Q: What does r2SCAN+U give for the SrFe3O(PO4)3 (001) surface in P2_1/m, No. 11 (top layer O, then O and 2 O and, on the other side, top layer O, then O and P)?
A: The γ_avg is 0.79 J/m², the energy of occupied surface states above the valence band maximum is 0.74 eV and the average of the principal surface stresses (mean of both faces, tension positive) is 2.6 N/m.

Q: What does r²SCAN give for TbCoGa in Pnma, No. 62?
A: The G is 35.8 GPa, the elastic modulus is 93.7 GPa, the Poisson's ratio ν is 0.31, the calculated density is 9.01 g cm⁻³, the modulus of hydrostatic compression is 80.8 GPa and the universal anisotropy factor A_U is 0.80.

Q: What does r2SCAN+rVV10 give for K2SeI6 in I4/m, No. 87?
A: The average volume per atom is 38.6 Å³/atom.

Q: What does r2SCAN+rVV10 give for grumiplucite (Bi2HgS4) in C2/m?
A: The formation energy from the elements is -0.40 eV per atom.

Q: What does r²SCAN give for Hf6RuAl2 in P-62m, No. 189 (remark: metallic, and in good metals electrons carry most of the heat)?
A: The ratio of bulk to shear moduli (K/G) is 1.99, the P-wave velocity V_P is 4.28 km/s, the transverse sound velocity is 2.35 km/s, the average elastic wave velocity v_m is 2.62 km/s, the θ_D is 288 K and the minimal lattice thermal conductivity (k_min) is 0.68 W m-1 K-1.

Q: What does HSE give for ThTa2O7 in C2/m, No. 12?
A: The theoretical minimum vertical gap between the valence and conduction bands is 4.27 eV and the bandgap calculated with spin–orbit coupling (SOC) is 4.25 eV.

Task: estimate the GGA-PBEsol result for Be5S4Te in I-4m2, No. 119.
Answer: formation energy from the elements -0.89 eV per atom

Q: What does r²SCAN give for SrLaAu in Cmcm?
A: The avg. Bader vol. (Sr) is 21.6 Å³, the avg. Bader vol. (La) is 35.0 Å³ and the avg. Bader vol. (Au) is 39.2 Å³.

Q: What does r²SCAN give for Ca2NiIr2 in Immm, No. 71 (remark: metallic, and in good metals electrons carry most of the heat)?
A: The ratio of bulk to shear moduli (K/G) is 2.38, the P-wave velocity V_P is 4.41 km/s, the transverse sound velocity is 2.29 km/s, the average elastic wave velocity v_m is 2.56 km/s, the θ_D is 283 K and the minimal lattice thermal conductivity (k_min) is 0.69 W m-1 K-1.

Q: What does r²SCAN give for CaNi4Cu in F-43m, No. 216?
A: The magnetic moment is 0.31 μB/atom.

Q: What does r²SCAN give for TiPd2 in I4/mmm, No. 139 (at a pressure of 5 GPa)?
A: The volume strain ε_V is -2.615 %.

Task: estimate the rev-vdW-DF2 result for Bi2S2Se in R-3m, No. 166 (+1.6% strain along the [1-100] axis, no transverse cell relaxation).
Answer: elastic strain energy 1.903 meV/atom and applied uniaxial stress (σ > 0 for tension) 1.366 GPa

Task: estimate the r²SCAN result for NaMgBN2 in I-4m2.
Answer: calculated density 1.945 g cm⁻³, nearest-neighbor distance averaged over all atoms 1.691 Å, unit cell dimension a 4.071 Å, c 8.869 Å and average distance from the Na site to its 4 nearest neighbors 2.217 Å

Task: estimate the r²SCAN result for BaAuIn2Sn in Imm2, No. 44.
Answer: partial DOS of Ba 5d states at E_F per eV and Ba atom 0.41, partial DOS of Au 5d states at E_F per eV and Au atom 0.089, partial DOS of In 5s states at E_F per eV and In atom 0.086, partial DOS of In 5p states at E_F per eV and In atom 0.38, partial DOS of Sn 5s states at E_F per eV and Sn atom 0.077 and partial DOS of Sn 5p states at E_F per eV and Sn atom 0.39

Task: estimate the r²SCAN result for VMoRhPt in Pmmm, No. 47.
Answer: vanadium 3d occupation number per atom 3.8, normalized first moment of the occupied V 3d projected density of states about E_F -1.94 eV, molybdenum 4d occupation number per atom 5.2, normalized first moment of the occupied Mo 4d projected density of states about E_F -2.77 eV, rhodium 4d occupation number per atom 8.2 and normalized first moment of the occupied Rh 4d projected density of states about E_F -3.24 eV

Q: What does HSE give for orthorhombic VPO4 in Cmcm, No. 63?
A: The theoretical bandgap energy is 3.18 eV.

Q: What does HSE06 + SOC give for LiBeAs in P4/nmm, No. 129?
A: The S_undoped(900 K) is 0 uV/K.

Task: estimate the r²SCAN result for MnRh5S in P4/mmm, No. 123.
Answer: G 93.9 GPa, elastic modulus 246 GPa, Poisson's ratio ν 0.31, calculated density 10.2 g cm⁻³, modulus of hydrostatic compression 217 GPa and universal anisotropy factor A_U 0.37

Task: estimate the r2SCAN + SOC result for valence-band holes in alpha-BaB2O4.
Answer: Seebeck coefficient (1e+18 cm⁻³ doping, 900 K) 776 uV/K, Seebeck coefficient (1e+19 cm⁻³ doping, 900 K) 577 uV/K, Seebeck coefficient (1e+20 cm⁻³ doping, 900 K) 378 uV/K and Seebeck coefficient (1e+21 cm⁻³ doping, 900 K) 177 uV/K

Task: estimate the r²SCAN result for La3Ge6N11 in P4bm, No. 100.
Answer: E_above_hull 0.0 meV/atom, E_coh 5.09 eV per atom and calculated density 5.89 g cm⁻³

Q: What does r2SCAN with HSE06 band edges give for Pd(Ca) in Ca2PdO4 in Pbam, No. 55 (remark: further charges may be stable)?
A: The PL FWHM (300 K, hole capture, initial charge 0) is 0.41 eV.

Q: What does HSE give for TiRh2Zn in P4/mmm?
A: The min. optical phonon freq. at Γ (imag. as negative) is 140.8 cm⁻¹.

Task: estimate the HSE06 + SOC result for electrons in Ga2S3 in R-3m.
Answer: max. power factor/τ (T = 300 K) 7.7 ×10¹⁰ W/(m K² s), max. power factor/τ (T = 600 K) 22 ×10¹⁰ W/(m K² s) and max. power factor/τ (T = 900 K) 42 ×10¹⁰ W/(m K² s)

Q: What does r²SCAN give for the 193Ir Mössbauer parameters of ZrTaCo2Ir2Zn2 in P-4m2, No. 115?
A: The Ir IS vs. Ir metal is 1.08 mm/s.